Simulation summary

- NV [P63/mmc, No. 194]: r2SCAN meta-GGA cell volume V (4 atoms) 35.28 Å³